First-principles data

[DFT-r2SCAN] SrTa₄O₁₁ (P6₃22), T = 300 K: κL along a = 1.8 W/(m·K), lattice thermal conductivity along the b axis = 1.8 W/(m·K), lattice thermal conductivity along the c axis = 3.4 W/(m·K)
[r2SCAN+rVV10] AgCdAlTe₃ (Cm), T = 300 K: phonon thermal conductivity (κph) = 1.7 W/(m·K), lattice thermal conductivity κ_pure of isotopically pure material = 1.8 W/(m·K), lattice thermal conductivity including grain-boundary scattering (100 nm grains) = 1.1 W/(m·K), lattice component of thermal diffusivity = 1.4 mm²/s, isochoric heat capacity Cv = 1.25 MJ/(m³ K), heat-capacity-weighted anharmonic linewidth (% of frequency) = 3.3